Calculated properties

At the r2SCAN+rVV10 with HSE06 band edges level, Fm-3m ZrO2(110) on P-4m2 AlInP2(100) [zincblende (110)] shows a valence band offset (ZrO2 relative to AlInP2) of -3.16 eV and a conduction band offset (ZrO2 relative to AlInP2) of -0.35 eV.